Calculated properties

Q: What does SevenNet-0 (machine-learned potential) give for InAlAsP (space group No. 25)?
A: The unit-cell volume (4 atoms) is 99.10 Å³ and the volume per atom is 24.77 Å³.

Task: estimate the DFT (PBEsol) result for K3Na3Bi2 (space group No. 187).
Answer: volume of the unit cell (8 atoms) 300.0 Å³

Q: What does r2SCAN meta-GGA give for Cs2Li2Cd2TeSe3 (space group No. 5)?
A: The unit cell volume is 605.9 Å³ and the number of formula units Z is 2.

Q: What does DFT (PBEsol) give for HfW3Se8 (space group No. 1)?
A: The unit cell volume (12 atoms) is 232.4 Å³ and the volume per atom is 19.37 Å³.